Fr2AsOF5 (I4mm) was studied in DFT (PBEsol), where its cell volume V (18 atoms) equals 386.8 Å³. Within DFT (PBE), Ti4SnZrHf2O16 (C2, no. 5) is found to have a cell volume V (48 atoms) of 525.8 Å³. Ge5Si11 (P1) was studied in r2SCAN meta-GGA, where its cell volume V equals 668.2 Å³ and its number of formula units Z equals 2. PbS (P63/m) was studied in r2SCAN+rVV10, where its cell volume V equals 352.1 Å³, its number of atoms in the cell equals 12 and its volume per atom equals 29.34 Å³. NiTaTi2 (Ama2, no. 40) was studied in r2SCAN meta-GGA, where its cell volume V equals 244.9 Å³, its number of formula units Z equals 4 and its volume per atom equals 15.31 Å³. Within r2SCAN+rVV10, ZrCuTlTe3 (Cmcm, no. 63) is found to have a cell volume V of 670.1 Å³ and a number of atoms in the cell of 24. Within r2SCAN meta-GGA, Lu2Ge2O5 (P-3m1) is found to have a cell volume V (9 atoms) of 129.3 Å³ and a volume per atom of 14.36 Å³. Within MACE-MPA-0 (machine-learned potential), MgZnO2 (C2/m) is found to have a cell volume V of 158.6 Å³, a number of formula units Z of 4 and a volume per atom of 9.910 Å³. Within SevenNet-l3i5 (machine-learned potential), AlAgCaLi (F-43m, no. 216) is found to have a cell volume V of 321.1 Å³, a number of formula units Z of 4 and a volume per atom of 20.07 Å³. Ga4InN2As3 (R3m, no. 160) was studied in optPBE-vdW, where its cell volume V (hexagonal axes, Z = 3) equals 599.4 Å³. Within r2SCAN+rVV10, Sc2ZnSe4 (P63mc, no. 186) is found to have a cell volume V (Z = 4) of 656.9 Å³ and a volume per atom of 23.46 Å³. MgLu2Se4 (P4122, no. 91) was studied in r2SCAN+rVV10, where its cell volume V equals 691.0 Å³ and its number of atoms in the cell equals 28. Within DFT-LDA, diamond-cubic Ge is found to have a cell volume V of 181.0 Å³ and a number of atoms in the cell of 8. SnZnLi2S4 (I-4, no. 82) was studied in DFT (PBE), where its cell volume V (Z = 2) equals 350.8 Å³. NbTaLi2Se6 (R3, no. 146) was studied in MACE-MPA-0 (machine-learned potential), where its cell volume V (hexagonal axes) equals 680.2 Å³, its number of formula units Z equals 3 and its volume per atom equals 22.67 Å³. NiPtGa (C2/m) was studied in r2SCAN meta-GGA, where its cell volume V equals 159.0 Å³ and its number of formula units Z equals 4. Al3AgNi (P3m1, no. 156) was studied in EAM (force field) (remark: doubtful: it relaxed to a cell whose proportions differ from the given one's by over 8%), where its cell volume V (Z = 3) equals 260.8 Å³ and its volume per atom equals 17.39 Å³. In2Zr3Sr3C2 (P-4m2, no. 115) was studied in PET-OMat-S (machine-learned potential), where its cell volume V (Z = 1) equals 241.2 Å³ and its volume per atom equals 24.12 Å³. Sn3Sc5 (P63/mcm, no. 193) was studied in r2SCAN+D3, where its cell volume V equals 367.7 Å³ and its number of formula units Z equals 2. Within DFT (PBE), sodalite-type SiO2 is found to have a cell volume V (Z = 12) of 731.2 Å³. Within DFT (PBEsol), NbNO5 (P4/nmm, no. 129) is found to have a cell volume V of 148.3 Å³ and a number of atoms in the cell of 14. Within r2SCAN meta-GGA, HfZr3Si4S4 (I4mm) is found to have a cell volume V (24 atoms) of 406.9 Å³. Within r2SCAN+rVV10, ReCsBr4 (Pbca, no. 61) is found to have a cell volume V (Z = 8) of 1620 Å³. BaSrTa4O12 (P2/m) was studied in MACE-MPA-0 (machine-learned potential), where its cell volume V equals 252.2 Å³ and its number of atoms in the cell equals 18. CuMo5Nb6 (Immm, no. 71) was studied in r2SCAN meta-GGA, where its cell volume V (Z = 2) equals 395.0 Å³. RuTiZr2N4 (P21/m, no. 11) was studied in r2SCAN meta-GGA, where its cell volume V equals 172.7 Å³ and its number of atoms in the cell equals 16. Within DFT (PBEsol), Ga4B3As7 (R3, no. 146) is found to have a cell volume V (hexagonal axes, Z = 3) of 769.1 Å³. Within r2SCAN meta-GGA, Ni2Sn2Sb (P21/m) is found to have a cell volume V of 188.2 Å³, a number of atoms in the cell of 10 and a volume per atom of 18.82 Å³. PbSn2Si (R3m, no. 160) was studied in MACE-MPA-0 (machine-learned potential), where its cell volume V (hexagonal axes) equals 393.0 Å³ and its number of atoms in the cell equals 12. Ag16CdB15Se32 (I-4) was studied in r2SCANh, where its cell volume V equals 2491 Å³, its number of atoms in the cell equals 128 and its volume per atom equals 19.46 Å³. Within WC, GaLiS2 (I-42d, no. 122) is found to have a cell volume V of 321.5 Å³ and a number of atoms in the cell of 16. Within r2SCAN+rVV10, ordered InSe0.5S0.5 (Cm, no. 8) is found to have a cell volume V (8 atoms) of 222.6 Å³.